Computed values

| Formula | Symmetry | Method | Remark | Result |
|---|---|---|---|---|
| tetragonal La2O2Te | No. 139 | PBEsol | - | unit cell volume (Z = 2) 215.8 Å³ |
| hexagonal Pb5Sb3O12F | No. 176 | r²SCAN | - | unit-cell volume (Z = 2) 730.4 Å³ |
| Sc6Zr2Fe | I4/mmm | PBEsol | - | cell volume 383.0 Å³; number of atoms in the cell 18; volume per atom 21.28 Å³ |
| V5Pt | Cmmm | r²SCAN | - | unit cell volume 160.9 Å³; number of atoms in the cell 12 |
| monoclinic NaAlSiO4 | No. 9 | r²SCAN | - | volume of the unit cell 364.3 Å³; number of atoms in the cell 28 |
| rhombohedral Ca4Ga2Al | No. 166 | r²SCAN | - | unit cell volume (hexagonal axes) 584.7 Å³; number of formula units Z 3 |
| trigonal NbWCo10 | No. 149 | SevenNet-0 (machine-learned potential) | - | conventional cell volume 140.2 Å³; number of atoms in the cell 12 |
| tetragonal Ta4Pd | No. 139 | OFR2 | - | cell volume 171.5 Å³; number of atoms in the cell 10 |
| rock-salt InN | Fm-3m | r²SCAN | - | conventional cell volume (Z = 4) 100.9 Å³ |
| tetragonal TiRu5Si4 | No. 123 | r²SCAN | - | volume of the conventional unit cell 127.6 Å³; number of formula units Z 1 |
| rhombohedral GaGeS | No. 166 | r²SCAN+rVV10 | - | volume of the conventional unit cell (hexagonal axes, 18 atoms) 397.7 Å³ |
| tetragonal SrGaAlS4 | No. 125 | r²SCAN+D3(BJ)-ATM | - | conventional cell volume 327.0 Å³; number of formula units Z 2 |
| N | Pa-3 | vdW-DF3-opt2 | - | volume of the conventional unit cell 161.6 Å³; number of atoms in the cell 8 |
| Cs2MoF5 | P4/mmm | vdW-DF2 | not the ground state | cell volume V (Z = 1) 194.1 Å³; volume per atom 24.26 Å³ |
| tetragonal Rb5Lu3F14 | No. 128 | r²SCAN | - | unit cell volume 852.3 Å³; number of atoms in the cell 44 |
| rhombohedral Ba2ScNbO6 | No. 166 | r²SCAN | - | unit cell volume (hexagonal axes, Z = 6) 845.4 Å³; volume per atom 14.09 Å³ |